Simulation summary

Crystal  Space group  Case  Functional  Remark  Result
Hf2Ta3Sb4  Cm  -  r2SCAN  -  mean density of states in a window of roughly ±0.2 eV centred on E_F 0.552 states/eV per atom
HfPd6Au  P4/mmm  -  r2SCAN  -  shear modulus G 59.2 GPa; E-modulus 160 GPa; Poisson coefficient 0.35; density 13.4 g/cc; bulk modulus 183 GPa; universal elastic anisotropy (A_U) 1.4
HfPd  P4/nmm  +1.5% biaxial strain in the (110) plane  r2SCAN  doubtful  average v_F 2.519 10⁵ m/s
amorphous ZrO2  -  Lu on Zr's site  HSE06  this method missed its lab check; a learned potential made the glass  standard deviation of the site distribution of vertical levels for the 0 to -1 transition, referenced to the valence band top 0.31 eV
WCrB2  I-4m2  -  r2SCAN  -  W-5d N(E_F) per eV per W atom 0.33; Cr-3d N(E_F) per eV per Cr atom 0.62; B-2p N(E_F) per eV per B atom 0.057
GdCuOSe  P4/nmm  +2.25% uniaxial strain along [100], other dimensions held  MACE-MPA-0 (machine-learned potential)  -  strain energy E_s 3.927 meV atom⁻¹; uniaxial tensile stress (negative in compression) 3.167 GPa
ZrO2 covered by Ru  -  -  r2SCAN  a learned potential made the glass  vacuum work function of the electrode cleaved from the insulator 4.56 eV; work per unit area to separate the interface without relaxation 2.04 J/m^2
NaCaLaF6  P3  -  r2SCAN  -  ΔH_f -4.1 eV atom⁻¹
CuScHfS4  Imma  Sc-on-Cu antisite  HSE06  further charges may be stable  double donor level (+1/+2) above E_v 0.87 eV; double donor level (+1/+2) below E_c 0.03 eV; donor level (0/+1) above E_v 0.90 eV; donor ionization energy (0/+1) 0.00 eV
La8RuIr2Pt  P2/m  -  r2SCAN  -  iridium 5d occupation number per atom 8.0; E_F-referenced center of mass of the occupied Ir 5d partial DOS -2.97 eV; platinum 5d occupation number per atom 8.9; E_F-referenced center of mass of the occupied Pt 5d partial DOS -3.96 eV
Zr3Co2Rh  P4/mmm  -  r2SCAN  -  absorption cross section per unit volume of a small sphere in water from 400 to 700 nm 13 μm²/μm³; absorption cross section per unit volume of a small sphere in water from 700 to 1350 nm 7.0 μm²/μm³
Sr2MnOS3  P-1  -  r2SCAN  -  volume 22 Å3/atom
RbCdP  P6_3/mmc  constrained to the KCdP lattice  GAM  -  lowest optical-branch frequency at the BZ center (negative for an imaginary mode) 50.67 1/cm
AlCP2N3  P21/m  -  r2SCAN  -  net magnetic moment μ 0.0 μB/atom
Na3As  P6_3/mmc  Pr-on-Na substitution, Wyckoff position 4f (1/3, 2/3, 0.58), most favorable growth conditions for the defect  r2SCAN with HSE06 band edges  further charges may be stable  ΔE_f(q = +2) with the Fermi energy at the VBM -1.08 eV; ΔE_f(q = +1) with the Fermi energy at the VBM -0.38 eV; ΔE_f(q = 0) with the Fermi energy at the VBM 0.36 eV
Cu2SiO3  Imm2  free carriers (electrons)  r2SCAN+SOC  The undoped crystal's own electrons and holes change the coefficient by 10 μV/K or more up to 10¹⁸ per cm³ at 900 K, and the second set's often at heavier doping and lower temperature too. Those values hang on the gap, and on giving electrons and holes the same relaxation time. r2SCAN usually makes a gap too narrow. HSE06 gives these bands a gap of 2.34 eV  thermoelectric power (TEP) at 900 K with doping of 1e+18 per cubic centimetre -483 uV/K; thermoelectric power (TEP) at 900 K with doping of 1e+19 per cubic centimetre -378 uV/K; thermoelectric power (TEP) at 900 K with doping of 1e+20 per cubic centimetre -193 uV/K; thermoelectric power (TEP) at 900 K with doping of 1e+21 per cubic centimetre -62 uV/K
GeBi4Se7  P-3m1  -  r2SCAN+rVV10  -  volume 28 Å3/atom
BeCd2STe2  I-4m2  -  PBEsol  doubtful  ε_s 11
Zr2NiP2  P6_3/mmc  -  r2SCAN+SOC  The undoped crystal's own electrons and holes change the coefficient by 10 μV/K or more up to 10²¹ per cm³ at 300 K, up to 10²¹ at 600 K and up to 10²¹ at 900 K, and the second set's often at heavier doping and lower temperature too. Those values, of which some even have their sign reversed, hang on the overlap, and on giving electrons and holes the same relaxation time. r2SCAN can close a real gap. HSE06 gives these bands no gap  σ_a/τ (undoped, 300 K) 120 ×10¹⁸ per Ω m s; σ_a/τ (undoped, 600 K) 120 ×10¹⁸ per Ω m s; σ_a/τ (undoped, 900 K) 130 ×10¹⁸ per Ω m s; undoped electrical conductivity over relaxation time along the c axis at 300 K 100 ×10¹⁸ per Ω m s; undoped electrical conductivity over relaxation time along the c axis at 600 K 110 ×10¹⁸ per Ω m s; undoped electrical conductivity over relaxation time along the c axis at 900 K 120 ×10¹⁸ per Ω m s
CdGe2O5  P-1  at T = 600 K  r2SCAN  -  intragrain lattice thermal conductivity along a for a grain size of 100 nm 2.1 W/(m K); lattice thermal conductivity κ_L of an individual 100 nm crystallite along the b axis 1.9 W/(m K); κ_L along c in a single 100 nm grain 1.9 W/(m K)
SnS2  Fd-3m  Ga on Sn's site  r2SCAN, against HSE06's band edges  -  depth of the donor charge transition level from the CBM 1.15 eV; E_A − E_V 0.93 eV; ionization energy of the deepest defect level, measured from the nearer band edge 0.93 eV
L12 TiRh3  -  -  r2SCAN  -  relative increase in electrical resistivity with temperature at 300 K 0.37 % per K; resistivity ρ at T = 77 K 1.6 μΩ cm; ρ_wire (8 nm, 300 K, best of three axes) 21 μΩ cm; 300 K current-weighted mean free path of conduction electrons 7.1 nm; Drude lifetime τ_D at T = 300 K 11 fs; electronic thermal conductivity κ_e at 300 K estimated using the Wiedemann-Franz law 61 W/(m K)
Sr2CaBiO6  R-3  -  HSE06  -  calculated single-spin-channel band gap 4.22 eV
Y4Rh2In5  P2/m  -  r2SCAN  -  Fermi-level density of states 0.54 per eV per atom
CNGS (Ca3Ga3NbSi2O14)  -  -  r2SCAN  without LO-TO splitting  ω_max(Γ) 997 1/cm
Sn4Ta4TeSe3  I4mm  biaxially strained by -1% in the (001) plane  r2SCAN+D3(BJ)  -  lattice strain perpendicular to the (001) planes 0.405 %
NiAsTe  P2_1/c  -  r2SCAN  -  interband imaginary permittivity ε″ at 3 eV 17; interband imaginary permittivity ε″ at 5 eV 7.4
Hf2Cu2Sn  Cmmm  -  r2SCAN  metallic, and in good metals electrons carry most of the heat  B/G ratio 2.36; longitudinal elastic wave velocity (v_l) 4.20 km s⁻¹; transverse elastic wave velocity v_t 2.18 km s⁻¹; mean acoustic wave velocity 2.44 km s⁻¹; characteristic Debye temperature Θ 280 K; glass limit of κ_lat 0.71 W/(m K)
AuZn3  P63/mmc  -  r2SCAN  -  Fermi-level density of states 0.21 per eV per atom
Sc2GaP  Cmcm  biaxially strained by +0.5% in the (001) plane  PBEsol  -  mean density of states in a window of roughly ±0.2 eV centred on E_F 0.478 states/eV per atom; strain energy E_s 0.529 meV atom⁻¹; half-trace of the in-plane stress tensor (compression negative) 0.807 GPa
BaSr2O  Fd-3m  K-on-Sr substitution, on 1 of 16 sublattice sites  MACE-MPA-0 (machine-learned potential)  -  substitution energy 1.1 eV
La2Pt  C2/m  -  r2SCAN  -  ρλ product along the least favorable axis 30.9 ×10⁻¹⁶ Ω m²; charge-current spin polarization P_j -6 %